Simulation summary

According to N12, Ta2Mo3 (space group I4/mmm) has a softest optical mode frequency at q = 0 (negative if unstable) of 82.46 cm-1.
At the r2SCAN with hybrid band edges level, gallium nitride with an amorphous B2Hf2O7 overlayer (remark: a learned potential made the glass) shows a valence band offset (barrier for holes from GaN into B2Hf2O7) of 1.374 eV.